B₂NP (P3m1)
functional: PBE0
calculated energy gap: 1.7 eV

C (Fd3̄m), external pressure of 8 GPa
functional: PET-OMAD-S (machine-learned potential)
remark: without LO-TO splitting
top zone-centre optical mode: 1298 cm⁻¹
experiment: C (diamond, Fd-3m) at ambient pressure: highest zone-centre phonon = 1332 cm⁻¹ (single crystal, T2g, Raman)

NiTeO3 (Pnma)
functional: r2SCAN+U
V/N: 12 Å³/atom

Na2MoF6 (P42/mnm)
functional: r2SCAN+U
V/N: 14 Å³/atom